hexagonal Mg3Ag [No. 185]
functional: DFT (r2SCAN)
intraband plasma frequency: 5.75 eV
Fermi velocity v_F (rms): 9.52 ×10⁵ m/s
interconnect figure of merit ρλ: 15.0 ×10⁻¹⁶ Ω m²
min. plasma freq.: 5.17 eV
max. plasma freq.: 6.01 eV
resistivity × MFP along the best axis: 14.2 ×10⁻¹⁶ Ω m²

tetragonal Y2NbNi9 [No. 123]
functional: DFT (r2SCAN)
intraband plasma frequency: 3.15 eV
Fermi velocity v_F (rms): 5.09 ×10⁵ m/s
interconnect figure of merit ρλ: 28.1 ×10⁻¹⁶ Ω m²
min. plasma freq.: 3.08 eV
max. plasma freq.: 3.19 eV
resistivity × MFP along the best axis: 25.6 ×10⁻¹⁶ Ω m²

orthorhombic La4GeSbN [No. 63]
functional: r2SCAN+rVV10
intraband plasma frequency: 2.26 eV
Fermi velocity v_F (rms): 3.25 ×10⁵ m/s
interconnect figure of merit ρλ: 34.0 ×10⁻¹⁶ Ω m²
min. plasma freq.: 1.54 eV
max. plasma freq.: 2.58 eV
resistivity × MFP along the best axis: 26.6 ×10⁻¹⁶ Ω m²

monoclinic Y6SbSe5 [No. 12]
functional: r2SCAN+rVV10
intraband plasma frequency: 4.32 eV
Fermi velocity v_F (rms): 6.29 ×10⁵ m/s
interconnect figure of merit ρλ: 17.6 ×10⁻¹⁶ Ω m²
min. plasma freq.: 3.88 eV
max. plasma freq.: 4.56 eV
resistivity × MFP along the best axis: 16.1 ×10⁻¹⁶ Ω m²

monoclinic Li5Mg7 [No. 12]
functional: DFT (r2SCAN)
intraband plasma frequency: 5.70 eV
Fermi velocity v_F (rms): 8.89 ×10⁵ m/s
interconnect figure of merit ρλ: 14.2 ×10⁻¹⁶ Ω m²
min. plasma freq.: 5.32 eV
max. plasma freq.: 5.96 eV
resistivity × MFP along the best axis: 12.7 ×10⁻¹⁶ Ω m²

cubic MgNbFe4 [No. 216]
functional: DFT (r2SCAN)
intraband plasma frequency: 3.05 eV
Fermi velocity v_F (rms): 3.92 ×10⁵ m/s
interconnect figure of merit ρλ: 22.3 ×10⁻¹⁶ Ω m²
current spin polarization: 40 %

monoclinic Ni8GaGe2 [No. 12]
functional: DFT (r2SCAN)
intraband plasma frequency: 4.24 eV
Fermi velocity v_F (rms): 3.29 ×10⁵ m/s
interconnect figure of merit ρλ: 9.83 ×10⁻¹⁶ Ω m²
min. plasma freq.: 4.03 eV
max. plasma freq.: 4.50 eV
resistivity × MFP along the best axis: 8.76 ×10⁻¹⁶ Ω m²

YRhGa2 [Cmcm]
functional: DFT (r2SCAN)
intraband plasma frequency: 4.77 eV
Fermi velocity v_F (rms): 4.99 ×10⁵ m/s
interconnect figure of merit ρλ: 11.8 ×10⁻¹⁶ Ω m²
min. plasma freq.: 4.45 eV
max. plasma freq.: 5.26 eV
resistivity × MFP along the best axis: 10.3 ×10⁻¹⁶ Ω m²

orthorhombic Y7AgS5 [No. 63]
functional: DFT (r2SCAN)
intraband plasma frequency: 2.91 eV
Fermi velocity v_F (rms): 3.78 ×10⁵ m/s
interconnect figure of merit ρλ: 23.5 ×10⁻¹⁶ Ω m²
min. plasma freq.: 2.32 eV
max. plasma freq.: 3.44 eV
resistivity × MFP along the best axis: 17.3 ×10⁻¹⁶ Ω m²

TaFe4In [F-43m]
functional: DFT (r2SCAN)
intraband plasma frequency: 2.16 eV
Fermi velocity v_F (rms): 2.72 ×10⁵ m/s
interconnect figure of merit ρλ: 31.6 ×10⁻¹⁶ Ω m²
current spin polarization: 57 %

Hf2Ta3Ru [P63/mmc]
functional: DFT (r2SCAN)
intraband plasma frequency: 2.99 eV
Fermi velocity v_F (rms): 4.11 ×10⁵ m/s
interconnect figure of merit ρλ: 24.1 ×10⁻¹⁶ Ω m²
min. plasma freq.: 1.96 eV
max. plasma freq.: 3.39 eV
resistivity × MFP along the best axis: 19.4 ×10⁻¹⁶ Ω m²

monoclinic V3GaAl [No. 12]
functional: DFT (r2SCAN)
intraband plasma frequency: 1.34 eV
Fermi velocity v_F (rms): 1.26 ×10⁵ m/s
interconnect figure of merit ρλ: 36.8 ×10⁻¹⁶ Ω m²
min. plasma freq.: 1.03 eV
max. plasma freq.: 1.59 eV
resistivity × MFP along the best axis: 26.3 ×10⁻¹⁶ Ω m²

orthorhombic VMnGe [No. 62]
functional: DFT (r2SCAN)
intraband plasma frequency: 1.61 eV
Fermi velocity v_F (rms): 2.15 ×10⁵ m/s
interconnect figure of merit ρλ: 42.7 ×10⁻¹⁶ Ω m²
min. plasma freq.: 1.49 eV
max. plasma freq.: 1.68 eV
resistivity × MFP along the best axis: 39.9 ×10⁻¹⁶ Ω m²

cubic Hf6Al2N [No. 225]
functional: DFT (r2SCAN)
intraband plasma frequency: 2.19 eV
Fermi velocity v_F (rms): 1.91 ×10⁵ m/s
interconnect figure of merit ρλ: 21.2 ×10⁻¹⁶ Ω m²

monoclinic Ag2Au3S3 [No. 5]
functional: r2SCAN+rVV10
intraband plasma frequency: 2.10 eV
Fermi velocity v_F (rms): 2.65 ×10⁵ m/s
interconnect figure of merit ρλ: 32.3 ×10⁻¹⁶ Ω m²
min. plasma freq.: 1.34 eV
max. plasma freq.: 2.84 eV
resistivity × MFP along the best axis: 19.2 ×10⁻¹⁶ Ω m²

tetragonal LaIn2Ga [No. 123]
functional: DFT (r2SCAN)
intraband plasma frequency: 5.73 eV
Fermi velocity v_F (rms): 7.97 ×10⁵ m/s
interconnect figure of merit ρλ: 12.8 ×10⁻¹⁶ Ω m²
min. plasma freq.: 5.10 eV
max. plasma freq.: 6.02 eV
resistivity × MFP along the best axis: 11.7 ×10⁻¹⁶ Ω m²

cubic MgRuIrSi [No. 216]
functional: DFT (r2SCAN)
intraband plasma frequency: 6.67 eV
Fermi velocity v_F (rms): 8.89 ×10⁵ m/s
interconnect figure of merit ρλ: 10.4 ×10⁻¹⁶ Ω m²

trigonal GeP [No. 164]
functional: r2SCAN+rVV10
intraband plasma frequency: 0.43 eV
Fermi velocity v_F (rms): 2.60 ×10⁵ m/s
interconnect figure of merit ρλ: 761 ×10⁻¹⁶ Ω m²
min. plasma freq.: 0.32 eV
max. plasma freq.: 0.60 eV
resistivity × MFP along the best axis: 458 ×10⁻¹⁶ Ω m²

tetragonal BaMgAlSi2 [No. 119]
functional: DFT (r2SCAN)
intraband plasma frequency: 4.18 eV
Fermi velocity v_F (rms): 6.27 ×10⁵ m/s
interconnect figure of merit ρλ: 18.2 ×10⁻¹⁶ Ω m²
min. plasma freq.: 3.09 eV
max. plasma freq.: 5.78 eV
resistivity × MFP along the best axis: 9.92 ×10⁻¹⁶ Ω m²

orthorhombic Ir4Pt [No. 71]
functional: DFT (r2SCAN)
intraband plasma frequency: 8.24 eV
Fermi velocity v_F (rms): 6.09 ×10⁵ m/s
interconnect figure of merit ρλ: 4.73 ×10⁻¹⁶ Ω m²
min. plasma freq.: 7.60 eV
max. plasma freq.: 8.91 eV
resistivity × MFP along the best axis: 4.07 ×10⁻¹⁶ Ω m²

MgCu2-type PrOs2
functional: DFT (r2SCAN)
intraband plasma frequency: 4.10 eV
Fermi velocity v_F (rms): 3.24 ×10⁵ m/s
interconnect figure of merit ρλ: 10.9 ×10⁻¹⁶ Ω m²

MgZnSn [P63mc]
functional: DFT (r2SCAN)
intraband plasma frequency: 4.18 eV
Fermi velocity v_F (rms): 7.56 ×10⁵ m/s
interconnect figure of merit ρλ: 22.4 ×10⁻¹⁶ Ω m²
min. plasma freq.: 3.88 eV
max. plasma freq.: 4.33 eV
resistivity × MFP along the best axis: 20.7 ×10⁻¹⁶ Ω m²

Pd3Pt3Au2 [C2/m]
functional: DFT (r2SCAN)
intraband plasma frequency: 4.41 eV
Fermi velocity v_F (rms): 2.98 ×10⁵ m/s
interconnect figure of merit ρλ: 9.17 ×10⁻¹⁶ Ω m²
min. plasma freq.: 4.23 eV
max. plasma freq.: 4.51 eV
resistivity × MFP along the best axis: 8.65 ×10⁻¹⁶ Ω m²

cubic CoNiCuSi [No. 216]
functional: DFT (r2SCAN)
intraband plasma frequency: 5.03 eV
Fermi velocity v_F (rms): 6.01 ×10⁵ m/s
interconnect figure of merit ρλ: 11.9 ×10⁻¹⁶ Ω m²

orthorhombic Y5RuAg2 [No. 55]
functional: DFT (r2SCAN)
intraband plasma frequency: 2.30 eV
Fermi velocity v_F (rms): 2.54 ×10⁵ m/s
interconnect figure of merit ρλ: 25.9 ×10⁻¹⁶ Ω m²
min. plasma freq.: 1.91 eV
max. plasma freq.: 2.83 eV
resistivity × MFP along the best axis: 18.7 ×10⁻¹⁶ Ω m²

cubic RuRh3 [No. 221]
functional: DFT (r2SCAN)
intraband plasma frequency: 8.90 eV
Fermi velocity v_F (rms): 6.03 ×10⁵ m/s
interconnect figure of merit ρλ: 3.93 ×10⁻¹⁶ Ω m²

tetragonal Gd2Sc2Si2C [No. 139]
functional: DFT (r2SCAN)
intraband plasma frequency: 1.20 eV
Fermi velocity v_F (rms): 4.06 ×10⁵ m/s
interconnect figure of merit ρλ: 152 ×10⁻¹⁶ Ω m²
min. plasma freq.: 1.01 eV
max. plasma freq.: 1.50 eV
resistivity × MFP along the best axis: 110 ×10⁻¹⁶ Ω m²

monoclinic SrNi3Ge2 [No. 12]
functional: DFT (r2SCAN)
intraband plasma frequency: 3.32 eV
Fermi velocity v_F (rms): 3.24 ×10⁵ m/s
interconnect figure of merit ρλ: 15.8 ×10⁻¹⁶ Ω m²
min. plasma freq.: 2.26 eV
max. plasma freq.: 3.93 eV
resistivity × MFP along the best axis: 12.0 ×10⁻¹⁶ Ω m²

orthorhombic V3CrFe2 [No. 65]
functional: DFT (r2SCAN)
intraband plasma frequency: 3.58 eV
Fermi velocity v_F (rms): 2.87 ×10⁵ m/s
interconnect figure of merit ρλ: 12.3 ×10⁻¹⁶ Ω m²
min. plasma freq.: 3.43 eV
max. plasma freq.: 3.78 eV
resistivity × MFP along the best axis: 11.7 ×10⁻¹⁶ Ω m²

Mn5Co6Ge [Immm]
functional: DFT (r2SCAN)
intraband plasma frequency: 2.70 eV
Fermi velocity v_F (rms): 2.42 ×10⁵ m/s
interconnect figure of merit ρλ: 18.8 ×10⁻¹⁶ Ω m²
min. plasma freq.: 2.50 eV
max. plasma freq.: 2.88 eV
resistivity × MFP along the best axis: 17.5 ×10⁻¹⁶ Ω m²

tetragonal Sr2RuCu3Ge4 [No. 115]
functional: DFT (r2SCAN)
intraband plasma frequency: 4.13 eV
Fermi velocity v_F (rms): 5.33 ×10⁵ m/s
interconnect figure of merit ρλ: 17.1 ×10⁻¹⁶ Ω m²
min. plasma freq.: 1.59 eV
max. plasma freq.: 4.93 eV
resistivity × MFP along the best axis: 12.1 ×10⁻¹⁶ Ω m²

orthorhombic La4GaSbO [No. 63]
functional: r2SCAN+rVV10
intraband plasma frequency: 2.14 eV
Fermi velocity v_F (rms): 2.75 ×10⁵ m/s
interconnect figure of merit ρλ: 31.7 ×10⁻¹⁶ Ω m²
min. plasma freq.: 1.76 eV
max. plasma freq.: 2.52 eV
resistivity × MFP along the best axis: 23.3 ×10⁻¹⁶ Ω m²